First-principles data

AgCu₃Mo₂Te₈ (C2) | r²SCAN | volume of the conventional unit cell (28 atoms): 837.2 Å³
ZrVCl₆ (Fm3̄m) | GGA-PBEsol (remark: not the ground state) | volume of the conventional unit cell (32 atoms): 916.9 Å³
AuZn3 (I4/mmm) | GGA-PBEsol | volume of the conventional unit cell: 116.5 Å³ | number of formula units Z: 2 | volume per atom: 14.56 Å³
Zr₅ScSn₂ (I4/mmm) | PET-MAD-S 1.6 (machine-learned potential) | volume of the conventional unit cell (Z = 2): 353.3 Å³
In₄Bi (Cmce) | r²SCAN+rVV10 | volume of the conventional unit cell (Z = 4): 577.0 Å³
MgHg₃O₄ (I4/mmm) | MACE-MPA-0 (machine-learned potential) | volume of the conventional unit cell (16 atoms): 228.0 Å³
HfCr₂AlC₂ (P6₃/mmc) | PET-OMat-S (machine-learned potential) | volume of the conventional unit cell (12 atoms): 143.3 Å³ | volume per atom: 11.94 Å³
ZrTiVN₃ (P3m1) | GGA-PBE | volume of the conventional unit cell: 60.99 Å³ | number of atoms in the cell: 6 | volume per atom: 10.17 Å³
damiaoite (PtIn₂) | SCAN+rVV10 | volume of the conventional unit cell (12 atoms): 253.5 Å³
Cu₂VO₄(OH) (P2₁2₁2₁) | r²SCAN+U | volume of the conventional unit cell: 774.7 Å³ | number of atoms in the cell: 72
PrCuTe2 (P21/c) | GGA-PBE | volume of the conventional unit cell: 445.6 Å³ | number of atoms in the cell: 16
VNO₂F₆ (C2/m) | SevenNet-l3i5+D3(BJ) (machine-learned potential) (remark: doubtful: it relaxed to a cell whose proportions differ from the given one's by over 8%) | volume of the conventional unit cell: 280.1 Å³ | number of formula units Z: 2